Calculated properties

When TaGd2O5 in No. 12 is calculated with PET-OMat, harmonic, on a structure that the potential relaxed and DFT didn't, the MLIP ratio of the top to the bottom of the first phonon gap (1 if gapless) is 1.02, the EZP (ML potential) is 55.9 meV atom⁻¹ and the vibrational entropy at 298 K from a machine-learning potential is 183.2 J/(mol K).

When vanadium monoxide (VO) in No. 59 is calculated with a learned potential, harmonic, on a structure that the potential relaxed and DFT didn't, the MLIP ratio of the top to the bottom of the first phonon gap (1 if gapless) is 1.29, the EZP (ML potential) is 61.1 meV atom⁻¹ and the vibrational entropy at 298 K from a machine-learning potential is 37.2 J/(mol K). In experiments on VO (Fm-3m), the standard entropy is 39 J/(mol K) (298 K).